First-principles data

- Li6MgGa2 (R-3m): r2SCAN unit cell volume (hexagonal axes) 443.1 Å³, number of atoms in the cell 27
- MnFe2Co (P-6m2): PBE (remark: doubtful) unit cell volume 42.35 Å³, number of atoms in the cell 4, volume per atom 10.59 Å³
- Al<sub>6</sub>AsP<sub>2</sub>Sb<sub>3</sub> (P3m1, #156): HISS unit cell volume 298.3 Å³, number of atoms in the cell 12, volume per atom 24.86 Å³
- La<sub>4</sub>ReRuU (Cc, #9): r2SCAN unit cell volume (28 atoms) 805.3 Å³
- C<sub>2</sub>LuW (R-3m, #166): r2SCAN unit cell volume (hexagonal axes, Z = 3) 142.1 Å³
- MnO<sub>4</sub>Ti<sub>2</sub> (Fd-3m, #227): MACE-MPA-0 (machine-learned potential) unit cell volume (Z = 8) 650.9 Å³
- Bi<sub>7</sub>Sb<sub>24</sub>Se<sub>48</sub>Zr (Cm, #8): r2SCAN+rVV10 unit cell volume 4498 Å³, number of formula units Z 2
- Au<sub>2</sub>Pb (Fm-3m, #225): SCAN unit cell volume (12 atoms) 288.9 Å³
- SnV<sub>2</sub> (I4/mmm, #139): LDA unit cell volume 89.59 Å³, number of atoms in the cell 6
- BaSrLiRuO6 (F-43m): OFR2 unit cell volume (Z = 4) 489.3 Å³
- W3VCN (Imm2): PET-MAD-S 1.6 (machine-learned potential) unit cell volume 141.6 Å³, number of atoms in the cell 12
- Al<sub>9</sub>BaRu<sub>2</sub> (P6/mmm, #191): r2SCAN unit cell volume 231.8 Å³, number of formula units Z 1, volume per atom 19.32 Å³
- CuGe<sub>2</sub>La (Cmcm, #63): r2SCAN unit cell volume 321.6 Å³, number of formula units Z 4
- AuLa<sub>3</sub>Rh (Cmcm, #63): r2SCAN unit cell volume 602.0 Å³, number of formula units Z 4, volume per atom 30.10 Å³
- Al<sub>2</sub>NiPt<sub>2</sub>Ti (Amm2, #38): r2SCAN unit cell volume 169.5 Å³, number of atoms in the cell 12, volume per atom 14.13 Å³
- In<sub>2</sub>Mg<sub>2</sub>O<sub>5</sub> (Cmcm, #63): HSE06 unit cell volume 395.3 Å³, number of atoms in the cell 36